DFT results

LaIr2P2 in No. 139 was studied in r2SCAN, where its volume per atom equals 17.7 Å³ per atom. NiFeTa4O12 in Cmmm was studied in r2SCAN+U, where its largest magnetic moment from the spin density integrated over an atomic sphere equals 3.47 Bohr magnetons. KBaSbO4 in No. 107 was studied in r2SCAN, where its electron occupation of the 3p subshell per potassium atom equals 6.0, its occupied K 3p band center relative to the valence band maximum equals -11.62 eV, its electron occupation of the 5p subshell per barium atom equals 5.9, its occupied Ba 5p band center relative to the valence band maximum equals -10.48 eV, its electron occupation of the 5s subshell per antimony atom equals 0.7 and its occupied Sb 5s band center relative to the valence band maximum equals -7.70 eV. Within r2SCAN+U, MgMnTi2O6 in No. 146 is found to have a formation energy per atom of -3.04 eV/atom. ordered K0.5Na0.5NbO3 in No. 8 was studied in PBEsol, where its a-axis lattice constant equals 8.066 Å, its b lattice parameter equals 7.867 Å, its lattice parameter c equals 3.966 Å, its ρ_calc equals 4.538 g/cm3, its avg. NN distance r_NN equals 2.046 Å and its β (conventional cell) equals 90.26 deg. Experimentally, K0.5Na0.5NbO3 (alloy, Amm2) has a density of 4.46 g/cm³ (hot-pressed, dense ceramic). Ca6Sc2O9 in No. 164 was studied in HSE06, where its computed E_gap equals 5.29 eV. A Gd atom occupying a Nd lattice site in PbFCl-type NdSF was studied in r2SCAN with HSE06 band edges, where its non-4f unpaired-electron count for net charge +1 equals 1 and its non-4f unpaired-electron count for net charge 0 equals 0.00. Within r2SCAN+D3, Sr3Cu2Sc2O5S2 in No. 139 is found to have a computed minimum vertical gap between the valence and conduction bands of 2.38 eV. Experiment gives Sr3Cu2Sc2O5S2 (I4/mmm) a band gap of 3.14 eV (undoped).